Calculated properties

hexagonal C2GaTa2Zr (P63/mmc, #194) by r2SCAN meta-GGA => unit cell volume (12 atoms) 166.0 Å³
trigonal MoN4TiZr2 (P3m1, #156) by HSEsol (remark: doubtful) => unit cell volume 86.14 Å³, number of formula units Z 1, volume per atom 10.77 Å³
rhombohedral BiPd (R-3m, #166) by DFT (PBE) => unit cell volume (hexagonal axes, 6 atoms) 135.2 Å³
tetragonal As4NiRh3Y2 (P-4m2, #115) by r2SCAN meta-GGA => unit cell volume (Z = 1) 173.9 Å³
Al2AgAuO4 (P-6m2) by r2SCAN+D4 => unit cell volume 87.69 Å³, number of formula units Z 1
α-Cl2Hg3S2 by PBE+D3(BJ) => unit cell volume (Z = 4) 700.0 Å³, volume per atom 25.00 Å³
tetragonal Be2LiNaSb2 (P4mm, #99) by HSE06 hybrid DFT => unit cell volume (6 atoms) 123.4 Å³, volume per atom 20.57 Å³
monoclinic BiCa2I (C2/m, #12) by r2SCAN+rVV10 => unit cell volume (Z = 6) 827.5 Å³
rhombohedral GaN4Ti3 (R3m, #160) by r2SCAN meta-GGA => unit cell volume (hexagonal axes, Z = 6) 479.0 Å³, volume per atom 9.980 Å³
CsCl-type ClH4N (P-43m, #215) by AM05 => unit cell volume 56.58 Å³, number of formula units Z 1, volume per atom 9.430 Å³
monoclinic O4PtS (C2/c, #15) by HSE06 hybrid DFT => unit cell volume 361.9 Å³, number of formula units Z 4
tetragonal AgCa2In (P4/mmm, #123) by PET-MAD-S 1.6 (machine-learned potential) => unit cell volume (Z = 1) 106.3 Å³, volume per atom 26.58 Å³
cubic Mn4Ni5Sb4 (P-43m, #215) by r2SCAN meta-GGA => unit cell volume (Z = 1) 209.0 Å³, volume per atom 16.08 Å³
monoclinic In2S4Te (C2/m, #12) by PET-MAD-S 1.6+D3(BJ) (machine-learned potential) => unit cell volume (Z = 2) 359.8 Å³
TaSbO4 (Pna21) by r2SCAN meta-GGA => unit cell volume 325.2 Å³, number of formula units Z 4, volume per atom 13.55 Å³
Sr2AuP (R3m) by PBEsol+D3(BJ) => unit cell volume (hexagonal axes, Z = 3) 349.2 Å³
monoclinic O6Si2Sn (C2, #5) by optB88-vdW => unit cell volume 246.4 Å³, number of formula units Z 2
orthorhombic Al5As3Se3 (Pmm2, #25) by r2SCAN meta-GGA => unit cell volume (11 atoms) 264.7 Å³, volume per atom 24.06 Å³
trigonal AlN3Sc2 (P-3m1, #164) by PET-OMat-S (machine-learned potential) => unit cell volume (6 atoms) 63.00 Å³, volume per atom 10.50 Å³
Ta6Cr5Mn (Immm) by SevenNet-0 (machine-learned potential) => unit cell volume 352.4 Å³, number of formula units Z 2
triclinic Hg6S2SeTe3 (P1, #1) by SevenNet-l3i5+D3(BJ) (machine-learned potential) => unit cell volume (Z = 1) 369.7 Å³
Nb13Pt3 (Amm2) by r2SCAN meta-GGA => unit cell volume (Z = 2) 558.1 Å³
cubic HNa3O (Pm-3m, #221) by r2SCAN meta-GGA => unit cell volume (5 atoms) 86.60 Å³, volume per atom 17.32 Å³
rhombohedral CaNbP2 (R-3m, #166) by PET-OMAD-S (machine-learned potential) => unit cell volume (hexagonal axes) 225.7 Å³, number of formula units Z 3
monoclinic Ca2Co2O5 (Cc, #9) by PBE+U => unit cell volume (36 atoms) 446.0 Å³
monoclinic Ba2Li3N4Ta (C2/c, #15) by r2SCAN meta-GGA => unit cell volume (Z = 4) 616.8 Å³
tetragonal Al8Cd (I4/mmm, #139) by PET-MAD-S 1.6 (machine-learned potential) => unit cell volume (Z = 2) 300.5 Å³
W2Cu5Pt7Pd2 (I-42m) by r2SCAN meta-GGA => unit cell volume (Z = 2) 455.3 Å³, volume per atom 14.23 Å³
Ni2Cu5Be (P4/mmm) by r2SCAN meta-GGA => unit cell volume (8 atoms) 84.80 Å³
rhombohedral AlCuTe2 (R-3m, #166) by PET-OMAD-S (machine-learned potential) => unit cell volume (hexagonal axes, 12 atoms) 260.0 Å³
rhombohedral GeO6SnZn2 (R3, #146) by optB88-vdW => unit cell volume (hexagonal axes) 333.2 Å³, number of formula units Z 3
tetragonal Cl10Cs3NW2 (I4/mmm, #139) by r2SCAN+U+rVV10 => unit cell volume 960.6 Å³, number of atoms in the cell 32